We ran r2SCAN on Ca₂Mg(BO₃)₂ in C2/m, monoclinic and found that its magnetic moment is 0.00 μB per formula unit.
We ran PBE on Ca₄LaMg₄In in P4/mmm, tetragonal and found that its net moment is 0.23 μB per formula unit.
When Fe₃CoPt₄ in Pmma, orthorhombic is calculated with r2SCAN, the net moment is 13.1 μB per formula unit.
When Mn₂RhAu in P4/nmm, tetragonal is calculated with r2SCAN, the total magnetic moment per formula unit is 0.00 μB.
We ran MS2 on CrHf₇O₁₆ in P1, triclinic (remark: the magnetic order is undecided) and found that its total spin moment per formula unit is 2.00 μB.
When Co₃Mo₈N₁₂ in P3̄1m, trigonal is calculated with r2SCAN (remark: the magnetic order is undecided), the magnetic moment per formula unit is 0.00 μB.
When KNiIn₄ in Cmcm, orthorhombic is calculated with r2SCAN, the net moment per formula unit is 0.00 μB.
When GaAl₃Ge₄As₄O₂₄ in Pmm2, orthorhombic is calculated with r2SCAN+rVV10, the total spin moment is 0.00 μB per formula unit.
We ran r2SCAN on TiB in Cmcm and found that its net magnetic moment per formula unit is 0.00 μB.
We ran r2SCAN on Zr₃SnO₈ in P4̄3m, cubic and found that its magnetic moment per formula unit is 0.00 μB.
When NaYMn₂O₆ in Pmc2₁, orthorhombic is calculated with r2SCAN, the net magnetic moment per formula unit is 0.00 μB.
When HoSe₂ in P4/nmm, tetragonal is calculated with r2SCAN (remark: 4f moments left out), the total spin moment is 0.00 μB/formula unit.
When Ca₅GaGe₂ in I4/mcm, tetragonal is calculated with r2SCAN, the net magnetic moment is 0.00 μB per formula unit.
When MnFePt₃Ni₃ in P4̄m2, tetragonal is calculated with PBE (remark: another spin order may be lower), the net magnetic moment is 9.96 μB/formula unit.
When La₆MnSn₂S₁₄ in P3, trigonal is calculated with r2SCAN, the magnetic moment is 5.00 μB/formula unit.
We ran r2SCAN on L12 NiPt₃ in Pm3̄m, cubic and found that its total magnetic moment is 0.00 μB/formula unit.